{"compound": "AsNaO9W2", "space_group": "#19", "system": "vacancy on the oxygen sublattice (V_O), Wyckoff site 4a, x = 0.1, y = 0.75, z = 0.2", "method": "HSE06", "remark": "further charges may be stable", "(0/2+) defect level above the top of the valence band [eV]": 2.49, "(0/2+) defect level below the bottom of the conduction band [eV]": 0.73}
{"compound": "TaPdPt2", "space_group": "Pmmn", "method": "r²SCAN", "enthalpy of formation [eV atom⁻¹]": -0.7}
{"compound": "Cu2KNbSe4", "space_group": "#40", "system": "vacancy on the copper sublattice (V_Cu), 4b site (0.25, 0.39, 0.25), under growth conditions most favorable to the defect", "method": "r2SCAN+rVV10 with HSE06 band edges", "formation energy (EF = Eg/2) [eV]": 0.14}
{"compound": "GaRu3Y4", "space_group": "#123", "method": "r²SCAN", "CIELAB lightness": 75, "CIELAB a*": 4, "CIELAB b*": 7, "C* (CIELAB color)": 8}
{"compound": "Co7Ge3Si3Ti4", "space_group": "#160", "system": "nickel incorporated on the cobalt sublattice (Ni_Co) (12-fold site), 1-in-14 replacement", "method": "r2SCAN+rVV10", "substitution energy E_sub [eV]": 0.0}
{"compound": "zircon-type yttrium arsenate", "space_group": "#141", "method": "r²SCAN", "single-crystal elastic constant C11 [GPa]": 250, "single-crystal elastic constant C12 [GPa]": 41.9, "single-crystal elastic constant C13 [GPa]": 94.2, "single-crystal elastic constant C33 [GPa]": 327, "single-crystal elastic constant C44 [GPa]": 66.1, "single-crystal elastic constant C66 [GPa]": 19.7}
{"compound": "Fd-3m Si(110) on Pa-3 RuTe2(100), fit 2", "method": "r2SCAN+rVV10 with HSE06 band edges", "valence-band edge of Si above that of RuTe2 [eV]": 0.660, "conduction-band edge of Si above that of RuTe2 [eV]": 1.07}
{"compound": "ordered CsCuClI0.5Br0.5", "space_group": "#38", "system": "+1.5% [001] uniaxial strain", "method": "r²SCAN", "strain energy Es [meV/atom]": 0.331, "uniaxial tensile stress (negative in compression) [GPa]": 0.222}
{"compound": "AlF5Na", "space_group": "#15", "method": "r2SCAN shifted to the HSE06 gap", "direct absorption edge (α = 10 μm⁻¹) [eV]": 1.08, "theoretical maximum power conversion efficiency of a 0.5 μm thick solar cell from direct absorption [%]": 20.3}
{"compound": "Bi12LaRu4", "space_group": "#204", "method": "r2SCAN+rVV10", "electronic density of states N(EF) with SO coupling [per eV per atom]": 0.44}
{"compound": "Au6GeMn", "space_group": "#139", "method": "r²SCAN", "σ_abs/V for a small spherical nanoparticle in water at λ = 400–700 nm [μm²/μm³]": 16, "σ_abs/V for a small spherical nanoparticle in water at λ = 700–1350 nm [μm²/μm³]": 4.0}
{"compound": "MgIn/GaN (000-1) Schottky junction", "method": "r²SCAN", "interfacial energy [J/m2]": 1.28}
{"compound": "Cu3LaMn4O12", "space_group": "#204", "method": "r2SCAN+U", "unscreened Drude ħω_p [eV]": 2.05, "solar absorptance αs (opaque) [%]": 75, "visible light transmission (VLT) through a 10 nm film [%]": 70, "average interband dielectric loss factor ε″ over the 800–2500 nm band": 2.5}
{"compound": "Ge2O6V", "space_group": "#15", "method": "r2SCAN+U", "electron effective mass along [010] [m_0]": 7.0, "electron effective mass me* at 4° from a [m_0]": 7.8, "me* at 4° from the ab-plane normal [m_0]": 20}
{"compound": "BiNaO6Sc2", "space_group": "#146", "method": "GGA-PBEsol", "lowest Γ-point phonon frequency excluding acoustic modes (imaginary reported as negative) [cm-1]": 141.7, "average high-frequency dielectric constant": 5.041, "direction-averaged n(0)": 2.245}
{"compound": "FeCoNi2", "space_group": "I4/mmm", "method": "r2SCAN+SOC", "m_orb(Co) for M ∥ c [Bohr magnetons]": 0.067, "m_orb(Ni) for M ∥ c [Bohr magnetons]": 0.039, "m_orb(Co) for M ∥ a [Bohr magnetons]": 0.064, "m_orb(Ni) for M ∥ a [Bohr magnetons]": 0.034}